Calculated properties

When rhombohedral FeMg2O6Sb (space group R3) is calculated with r2SCAN+U, the elastic modulus c15 is 3.6 GPa.

When tetragonal AlInLaY (space group P4mm) is calculated with DFT-r2SCAN, the elastic modulus c11 is 70.1 GPa, the elastic modulus c12 is 49.4 GPa, the elastic modulus c13 is 49.5 GPa, the elastic modulus c33 is 75.7 GPa, the elastic modulus c44 is 49.7 GPa and the elastic modulus c66 is 52.6 GPa.

We ran DFT-r2SCAN on orthorhombic Al3CuMn2 (space group Cmmm) and found that its elastic modulus c11 is 203 GPa, its elastic modulus c12 is 49.3 GPa, its elastic modulus c13 is 83.3 GPa, its elastic modulus c22 is 206 GPa, its elastic modulus c23 is 83.9 GPa and its elastic modulus c33 is 146 GPa.

We ran r2SCAN+rVV10 on C14H18N2O (space group P-1) and found that its elastic modulus c24 is 1.8 GPa, its elastic modulus c25 is -1.7 GPa, its elastic modulus c26 is -4.2 GPa, its elastic modulus c34 is 2.6 GPa, its elastic modulus c35 is 2.6 GPa and its elastic modulus c36 is 0.4 GPa.

When monoclinic C13H13NO2S (space group P21) is calculated with r2SCAN+rVV10, the elastic modulus c44 is 2.9 GPa, the elastic modulus c55 is 4.4 GPa, the elastic modulus c66 is 7.0 GPa, the elastic modulus c15 is -0.1 GPa, the elastic modulus c25 is 0.1 GPa and the elastic modulus c35 is 0.6 GPa.

When HfNi6Ga (space group P4/mmm) is calculated with DFT-r2SCAN, the elastic modulus c11 is 284 GPa, the elastic modulus c12 is 151 GPa, the elastic modulus c13 is 171 GPa, the elastic modulus c33 is 263 GPa, the elastic modulus c44 is 130 GPa and the elastic modulus c66 is 111 GPa.

We ran DFT-r2SCAN on orthorhombic HfZn6Zr5 (space group Cmmm) and found that its elastic modulus c11 is 205 GPa, its elastic modulus c12 is 46.6 GPa, its elastic modulus c13 is 97.5 GPa, its elastic modulus c22 is 205 GPa, its elastic modulus c23 is 97.8 GPa and its elastic modulus c33 is 155 GPa.

We ran DFT-r2SCAN on monoclinic B36CSc2Si9 (space group Cm) and found that its elastic modulus c46 is 10.3 GPa.

When orthorhombic GeHfIr (space group Pnma) is calculated with DFT-r2SCAN, the elastic modulus c11 is 311 GPa, the elastic modulus c12 is 148 GPa, the elastic modulus c13 is 145 GPa, the elastic modulus c22 is 315 GPa, the elastic modulus c23 is 170 GPa and the elastic modulus c33 is 353 GPa.

When monoclinic La3Pt2Sn4 (space group C2/m) is calculated with DFT-r2SCAN, the elastic modulus c11 is 115 GPa, the elastic modulus c12 is 54.7 GPa, the elastic modulus c13 is 49.8 GPa, the elastic modulus c22 is 136 GPa, the elastic modulus c23 is 67.3 GPa and the elastic modulus c33 is 112 GPa.

When orthorhombic Ba2Bi2Sc (space group Ibam) is calculated with r2SCAN+rVV10, the elastic modulus c44 is 11.5 GPa, the elastic modulus c55 is 16.7 GPa and the elastic modulus c66 is 9.7 GPa.

We ran DFT-r2SCAN on triclinic CLa2O7Si (space group P-1) and found that its elastic modulus c45 is 5.9 GPa, its elastic modulus c46 is 6.4 GPa and its elastic modulus c56 is -1.3 GPa.

When tetragonal AgMgPd2 (space group P4/mmm) is calculated with DFT-r2SCAN, the elastic modulus c11 is 174 GPa, the elastic modulus c12 is 79.9 GPa, the elastic modulus c13 is 118 GPa, the elastic modulus c33 is 145 GPa, the elastic modulus c44 is 76.4 GPa and the elastic modulus c66 is 48.6 GPa.

We ran r2SCAN+rVV10 on monoclinic CScY (space group C2/m) and found that its elastic modulus c11 is 113 GPa, its elastic modulus c12 is 27.2 GPa, its elastic modulus c13 is 31.2 GPa, its elastic modulus c22 is 180 GPa, its elastic modulus c23 is 53.8 GPa and its elastic modulus c33 is 164 GPa.

When monoclinic CrMnNbTe4 (space group Cm) is calculated with DFT-r2SCAN, the elastic modulus c46 is 4.9 GPa.

We ran r2SCAN+rVV10 on BiAsTe3 (space group P21/m) and found that its elastic modulus c46 is 6.1 GPa.